Simulation summary

Compound & Symmetry & Functional & Shifted branch-point energy relative to the valence band maximum [eV] \\
\hline
chalcopyrite As$_{2}$CdSi & I$\bar{4}$2d & derived from HSE06 and from an estimate of the branch point (r2SCAN) & 0.41 \\